Computed values

- orthorhombic Zn$_5$Te$_4$S (Imm2, orthorhombic): r2SCAN with spin–orbit coupling Seebeck coefficient S$_a$ of the undoped material at 900 K -82 uV/K, thermoelectric power of the undoped crystal parallel to the b axis at 900 K -786 uV/K, intrinsic Seebeck coefficient along the c axis at 900 K -464 uV/K
- trigonal ZrSeS (P3m1, trigonal): HSE06 with spin–orbit coupling Seebeck coefficient S$_a$ of the undoped material at 900 K -82 uV/K, intrinsic Seebeck coefficient along the c axis at 600 K 566 uV/K, intrinsic Seebeck coefficient along the c axis at 900 K 515 uV/K
- monoclinic Zn$_2$Pt$_3$O$_8$ (C2/m, monoclinic): r2SCAN with spin–orbit coupling intrinsic S(900 K) along the σ$_{max}$ axis -699 uV/K, Seebeck coeff. (intrinsic, 2nd most conductive direction, 900 K) -190 uV/K, intrinsic Seebeck coefficient along the least conductive principal axis at 900 K -212 uV/K
- tetragonal Bi$_3$O$_2$Se$_3$ (I4/mmm, tetragonal): r2SCAN with spin–orbit coupling (remark: The undoped crystal's own electrons and holes change the coefficient by 10 μV/K or more up to 10¹⁹ per cm³ at 300 K, up to 10²⁰ at 600 K and up to 10²⁰ at 900 K, and the second set's often at heavier doping and lower temperature too. Those values, of which some even have their sign reversed, hang on the gap, and on giving electrons and holes the same relaxation time. r2SCAN usually makes a gap too narrow) Seebeck coefficient at zero doping and T = 300 K -247 uV/K, Seebeck coefficient at zero doping and T = 600 K -142 uV/K, Seebeck coefficient at zero doping and T = 900 K -106 uV/K